First-principles data

According to PET-OMat-S (machine-learned potential), MnFeSi8 (No. 65) has a cell volume (20 atoms) of 290.3 Å³ and a volume per atom of 14.52 Å³.
According to r²SCAN+rVV10, ZrSnBi (No. 129) has a cell volume of 148.5 Å³ and a number of formula units Z of 2.
According to DFT-PBEsol, Sn4S5TeSe2 (No. 8) has a cell volume of 604.7 Å³, a number of formula units Z of 2 and a volume per atom of 25.20 Å³.
According to PBE+U, Ni2VCr3O8 (Cm) has a cell volume (28 atoms) of 304.9 Å³.
At the SevenNet-l3i5 (machine-learned potential) level, InGaAl2As2Sb2 (C2) shows a cell volume of 901.7 Å³ and a number of formula units Z of 4.
According to PET-OMat-S+D3(BJ) (machine-learned potential), HfZrS4 (P2/m) has a cell volume of 130.0 Å³, a number of formula units Z of 1 and a volume per atom of 21.66 Å³.
According to DFT (r2SCAN), Zn3Al2 (No. 166) has a cell volume (hexagonal axes) of 226.5 Å³ and a number of atoms in the cell of 15.
At the DFT (r2SCAN) level, Th2Se5 (Pbcn) shows a cell volume of 691.6 Å³ and a number of formula units Z of 4.
According to r²SCAN+U, KMo2F7 (No. 5) has a cell volume (20 atoms) of 318.8 Å³.
According to MACE-MPA-0 (machine-learned potential), Cu2HgSnO4 (No. 121) (remark: doubtful: it relaxed to a cell whose proportions differ from the given one's by over 8%) has a cell volume of 227.6 Å³ and a number of formula units Z of 2.
At the DFT (r2SCAN) level, Ba2BiRuO6 (No. 194) shows a cell volume of 643.6 Å³ and a number of atoms in the cell of 40.
According to rVV10, TlSiTe3 (No. 162) has a cell volume of 326.2 Å³ and a number of formula units Z of 2.
At the DFT-PBEsol level, Sn2Ge5Te7 (No. 166) shows a cell volume (hexagonal axes, 42 atoms) of 1142 Å³.
According to PET-OMat-S (machine-learned potential), BaAlGe (No. 109) has a cell volume of 342.5 Å³ and a number of formula units Z of 4.
At the SG4 level, Na6PO5Br (F-43m) shows a cell volume (Z = 4) of 841.6 Å³.
At the DFT-PBEsol level, AlRu2B2 (No. 127) shows a cell volume of 101.4 Å³, a number of atoms in the cell of 10 and a volume per atom of 10.14 Å³.